| Crystal | Symmetry | Theory | Cell volume per atom [Å³/atom] |
|---|---|---|---|
| LaRuSbO6 | #149 | CHGNet 0.3.0 (machine-learned potential) | 14 |
| ZnNi3S4 | #156 | r²SCAN+rVV10 | 15 |
| LaGdGa2Al6 | Amm2 | HISS | 20 |
| PdPtB | #8 | r2SCAN | 13 |